When Ti₂InN MAX phase is calculated with G₀W₀@r²SCAN, the τe at 2 eV (G₀W₀) is 3.8 fs, the electron inelastic mean free path λ at 2 eV in the G0W0 approximation is 0.8 nm, the electron inelastic mean free path λ at 5 eV in the G0W0 approximation is 0.6 nm, the inelastic lifetime τ of 2 eV holes in the G0W0 approximation is 6.3 fs and the hot-hole inelastic mean free path λh at 2 eV from one-shot GW is 2.1 nm.
When ZrTi3C4 (Cmmm) is calculated with G₀W₀@r²SCAN, the τe at 2 eV (G₀W₀) is 18.4 fs, the electron inelastic mean free path λ at 2 eV in the G0W0 approximation is 8.1 nm, the electron inelastic mean free path λ at 5 eV in the G0W0 approximation is 1.2 nm, the inelastic lifetime τ of 2 eV holes in the G0W0 approximation is 16.6 fs and the hot-hole inelastic mean free path λh at 2 eV from one-shot GW is 7.0 nm.
When rocksalt lutetium monoselenide is calculated with G₀W₀@r²SCAN, the τe at 2 eV (G₀W₀) is 6.2 fs, the electron inelastic mean free path λ at 2 eV in the G0W0 approximation is 4.9 nm, the electron inelastic mean free path λ at 5 eV in the G0W0 approximation is 0.9 nm, the inelastic lifetime τ of 2 eV holes in the G0W0 approximation is 3.2 fs and the hot-hole inelastic mean free path λh at 2 eV from one-shot GW is 2.1 nm.
When cubic Mg₂PdSb (F4̄3m) is calculated with G₀W₀@r²SCAN, the τe at 2 eV (G₀W₀) is 7.2 fs, the electron inelastic mean free path λ at 2 eV in the G0W0 approximation is 6.6 nm, the electron inelastic mean free path λ at 5 eV in the G0W0 approximation is 1.8 nm, the inelastic lifetime τ of 2 eV holes in the G0W0 approximation is 8.0 fs and the hot-hole inelastic mean free path λh at 2 eV from one-shot GW is 4.3 nm.
We ran G₀W₀@r²SCAN on orthorhombic Zr₃TaC₄ (Cmmm) (start: r²SCAN) and found that its τe at 2 eV (G₀W₀) is 11.1 fs, its electron inelastic mean free path λ at 2 eV in the G0W0 approximation is 8.7 nm, its inelastic lifetime τ of 2 eV holes in the G0W0 approximation is 15.2 fs, its hot-hole inelastic mean free path λh at 2 eV from one-shot GW is 10.4 nm and its electron inelastic mean free path λ at 5 eV in the G0W0 approximation is 1.3 nm.
We ran G₀W₀@r²SCAN on Cu3Au2 (I4/mmm) and found that its τe at 2 eV (G₀W₀) is 16.3 fs, its electron inelastic mean free path λ at 2 eV in the G0W0 approximation is 22.8 nm, its electron inelastic mean free path λ at 5 eV in the G0W0 approximation is 3.5 nm, its inelastic lifetime τ of 2 eV holes in the G0W0 approximation is 26.9 fs and its hot-hole inelastic mean free path λh at 2 eV from one-shot GW is 3.7 nm.
We ran G₀W₀@r²SCAN on tetragonal Ta₂BeB₂ (P4/mbm) and found that its τe at 2 eV (G₀W₀) is 6.5 fs, its electron inelastic mean free path λ at 2 eV in the G0W0 approximation is 3.7 nm, its electron inelastic mean free path λ at 5 eV in the G0W0 approximation is 1.0 nm, its inelastic lifetime τ of 2 eV holes in the G0W0 approximation is 8.8 fs and its hot-hole inelastic mean free path λh at 2 eV from one-shot GW is 3.6 nm.
When hexagonal V₅Ge₃N (P6₃/mcm) (start: r²SCAN) is calculated with G₀W₀@r²SCAN, the τe at 2 eV (G₀W₀) is 3.2 fs, the electron inelastic mean free path λ at 2 eV in the G0W0 approximation is 0.3 nm, the inelastic lifetime τ of 2 eV holes in the G0W0 approximation is 4.5 fs, the hot-hole inelastic mean free path λh at 2 eV from one-shot GW is 0.7 nm and the electron inelastic mean free path λ at 5 eV in the G0W0 approximation is 0.3 nm.
We ran G₀W₀@r²SCAN on rhombohedral Cs₂Pd₂Sn (R3̄m) and found that its τe at 2 eV (G₀W₀) is 2.4 fs, its electron inelastic mean free path λ at 2 eV in the G0W0 approximation is 0.8 nm, its electron inelastic mean free path λ at 5 eV in the G0W0 approximation is 0.44 nm, its inelastic lifetime τ of 2 eV holes in the G0W0 approximation is 6.7 fs and its hot-hole inelastic mean free path λh at 2 eV from one-shot GW is 0.7 nm.
We ran G₀W₀@r²SCAN on tetragonal Sc₅GaS₄ (I4/m) and found that its τe at 2 eV (G₀W₀) is 4.0 fs, its electron inelastic mean free path λ at 2 eV in the G0W0 approximation is 0.8 nm and its electron inelastic mean free path λ at 5 eV in the G0W0 approximation is 0.3 nm.
When orthorhombic Sc₂BiTe (Pbcm) is calculated with G₀W₀@r²SCAN, the τe at 2 eV (G₀W₀) is 2.07 fs, the electron inelastic mean free path λ at 2 eV in the G0W0 approximation is 0.4 nm, the electron inelastic mean free path λ at 5 eV in the G0W0 approximation is 0.6 nm, the inelastic lifetime τ of 2 eV holes in the G0W0 approximation is 8.0 fs and the hot-hole inelastic mean free path λh at 2 eV from one-shot GW is 1.7 nm.